Simulation summary

Within HSE06, ScYSrTe$_{4}$ [P2/m, #10] is found to have a unit cell volume (7 atoms) of 243.2 Å³.

Within LDA, Nb2FePtSn2 [I-42d] is found to have a unit cell volume of 438.5 Å³ and a number of atoms in the cell of 24.

cubic TiSrO$_{3}$ [Pm$\bar{3}$m, #221] was studied in RPBE, where its unit cell volume equals 62.95 Å³ and its number of formula units Z equals 1.

ordered IrGe$_{0.25}$Si$_{0.75}$ [R3, #146] was studied in LDA, where its unit cell volume (hexagonal axes) equals 321.6 Å³ and its number of atoms in the cell equals 24.

Within MACE-MPA-0 (machine-learned potential), tetragonal TiCaO$_{3}$ perovskite is found to have a unit cell volume (20 atoms) of 230.4 Å³.

Ba$_{3}$BO$_{7}$P [P6$_{3}$mc, #186] was studied in r2SCAN, where its unit cell volume (Z = 2) equals 388.6 Å³.

Within PBEsol, ordered KTa$_{0.5}$Nb$_{0.5}$O$_{3}$ [Imm2, #44] is found to have a unit cell volume (20 atoms) of 254.6 Å³.

Within r2SCAN, BaO [P6$_{3}$/mmc, #194] is found to have a unit cell volume (4 atoms) of 99.48 Å³.

Mo$_{4}$Sc$_{3}$ [I4/mmm, #139] was studied in PBEsol, where its unit cell volume equals 253.4 Å³ and its number of formula units Z equals 2.

BaPb3 [R-3m] was studied in PBEsol, where its unit cell volume (hexagonal axes, Z = 9) equals 1176 Å³.

Ga$_{2}$AlP$_{3}$ [I$\bar{4}$m2, #119] was studied in GFN1-xTB (tight binding), where its unit cell volume (12 atoms) equals 265.3 Å³ and its volume per atom equals 22.10 Å³.

Within r2SCAN+D3(BJ)+SOC, HgTe [F$\bar{4}$3m, #216] is found to have a unit cell volume (8 atoms) of 275.8 Å³.

PtSiO$_{4}$ [Pnc2, #30] was studied in r2SCAN, where its unit cell volume (Z = 2) equals 109.9 Å³.

Cr$_{2}$MoV$_{2}$ [R$\bar{3}$m, #166] was studied in r2SCAN, where its unit cell volume (hexagonal axes) equals 194.1 Å³, its number of atoms in the cell equals 15 and its volume per atom equals 12.94 Å³.

AlCl3 [C2/m] was studied in r2SCAN+D4, where its unit cell volume equals 357.9 Å³ and its number of atoms in the cell equals 16.

AlLiS$_{2}$ [I$\bar{4}$2d, #122] was studied in HSE06, where its unit cell volume (Z = 4) equals 315.7 Å³.